Simulation summary

[PET-OMat (a learned potential that was trained on PBE), at its own relaxed structure and not DFT's] olivine-type BeAl₂O₄: volume of the conventional unit cell (Z = 4) = 234.6 Å³
[r2SCAN] HfTi₄P₅ [R3̄m]: volume of the conventional unit cell (hexagonal axes) = 480.0 Å³, number of formula units Z = 3, volume per atom = 16.00 Å³